First-principles data

CaSc2Ni3 in P4/mmm, No. 123 by r²SCAN -> unit cell volume (6 atoms) 101.4 Å³
Cu2TlGaS4 in I-4, No. 82 by LDA -> unit cell volume (Z = 2) 312.6 Å³
Zr3Ta3Si2Ge in P-62m by HISS -> unit cell volume 161.3 Å³, number of formula units Z 1
(C6H16O2N4)F2 in P21/c, No. 14 by HSE06+D3 -> unit cell volume 499.2 Å³, number of formula units Z 2
AlAsF6 in R-3, No. 148 by r²SCAN -> unit cell volume (hexagonal axes, 24 atoms) 294.5 Å³, volume per atom 12.27 Å³
MgCu2-type BaPd2 by GGA-PBEsol -> unit cell volume (Z = 8) 493.3 Å³
TaV2MoO6 in R3, No. 146 by vdW-DF-cx (remark: doubtful: it relaxed to a cell whose proportions differ from the given one's by over 8%) -> unit cell volume (hexagonal axes) 315.2 Å³, number of formula units Z 3
Ag3AsO4 in P-43n, No. 218 by SevenNet-0 (machine-learned potential) -> unit cell volume (16 atoms) 243.8 Å³
Ag2NiGeS4 in I-4 by PET-OMat-S (machine-learned potential) -> unit cell volume 335.9 Å³, number of formula units Z 2
RhPtCu2Al2 in Fmm2, No. 42 by HSE06 -> unit cell volume (24 atoms) 346.6 Å³
BaZnO2 in Cmcm, No. 63 by r²SCAN -> unit cell volume (Z = 4) 247.8 Å³, volume per atom 15.49 Å³
Li2ZnGaAlS5 in P21, No. 4 by r2SCAN+rVV10 -> unit cell volume (Z = 4) 781.6 Å³, volume per atom 19.54 Å³